DFT results

When 121Sb Mössbauer spectroscopy of K₂NaSbF₆ (space group P2₁/c) is calculated with r²SCAN, the δ(Sb) relative to InSb is -12.46 mm/s, the Sb quadrupole coupling constant is -0.42 mm/s, the electric field gradient V_zz at Sb is 0.96 ×10²¹ V/m² and the electric field gradient asymmetry η at the antimony nucleus is 0.79. When the 121Sb Mössbauer spectrum of Ba2Ca2BiSbN (space group I4mm) is calculated with r²SCAN+rVV10, the δ(Sb) relative to InSb is 1.12 mm/s, the Sb quadrupole coupling constant is -2.07 mm/s, the electric field gradient V_zz at Sb is 4.73 ×10²¹ V/m² and the electric field gradient asymmetry η at the antimony nucleus is 0.00. When the 121Sb Mössbauer spectrum of Ge2Sb2Se5 (space group P-3m1) is calculated with r²SCAN+rVV10, the δ(Sb) relative to InSb is -7.14 mm/s, the Sb quadrupole coupling constant is 0.68 mm/s, the electric field gradient V_zz at Sb is -1.56 ×10²¹ V/m² and the electric field gradient asymmetry η at the antimony nucleus is 0.00. We ran r²SCAN on the 121Sb Mössbauer spectrum of La2Pd3Sb (space group P63/mmc) and found that its δ(Sb) relative to InSb is 1.84 mm/s, its Sb quadrupole coupling constant is 2.19 mm/s, its electric field gradient V_zz at Sb is -5.00 ×10²¹ V/m² and its electric field gradient asymmetry η at the antimony nucleus is 0.00. When 121Sb Mössbauer spectroscopy of CsLiSbCl₆ (space group P312) is calculated with r²SCAN+rVV10, the δ(Sb) relative to InSb is -4.26 mm/s, the Sb quadrupole coupling constant is 0.16 mm/s, the electric field gradient V_zz at Sb is -0.37 ×10²¹ V/m² and the electric field gradient asymmetry η at the antimony nucleus is 0.00. When 121Sb Mössbauer spectroscopy of Cs₄InSbCl₁₂ (space group P4/mmm) is calculated with r²SCAN+rVV10, the δ(Sb) relative to InSb is 4.56 mm/s, the Sb quadrupole coupling constant is 0.48 mm/s, the electric field gradient V_zz at Sb is -1.09 ×10²¹ V/m² and the electric field gradient asymmetry η at the antimony nucleus is 0.00. When 121Sb Mössbauer spectroscopy of Ba₂Au₃Sb (space group Fmmm) is calculated with r²SCAN, the δ(Sb) relative to InSb is 0.37 mm/s, the Sb quadrupole coupling constant is 9.63 mm/s, the electric field gradient V_zz at Sb is -22.0 ×10²¹ V/m² and the electric field gradient asymmetry η at the antimony nucleus is 0.03.